Calculated properties

orthorhombic O2 Rb2 Zn1 (space group Ibam) was studied in DFT (r2SCAN), where its electron effective mass along c equals 0.33 m_e, its electron effective mass along the a axis equals 0.34 m_e and its electron effective mass m_e* along the b direction equals 0.39 m_e.

amorphous titanium aluminum hafnium oxide (Ti0.5Al0.3Hf0.2O1.85) was studied in r2SCAN+rVV10 (remark: a learned potential made the glass), where its volumetric mass density equals 5.06 g/cm3.

Within r2SCAN+rVV10, a hexagonal Ru7B3 (0001)/fcc Cu (111) stack is found to have a work of separation (WoS) of 3.82 J m⁻², a minimum distance across the interface d_min of 2.46 Å and a contact potential V_c of -0.239 eV.

Within DFT (r2SCAN), tetragonal Cu1 Hf1 Zr2 (space group P4/mmm) is found to have a bulk modulus B of 111 GPa.